Computed values

Task: estimate the r²SCAN+U result for CrTiIrO₆ (space group P4₂nm).
Answer: cell volume V (Z = 2) 186.3 Å³

Task: estimate the r2SCAN result for ordered Hg₀.₂₅Mg₀.₇₅S₀.₅Se₀.₅ (space group P3m1).
Answer: cell volume V (8 atoms) 201.8 Å³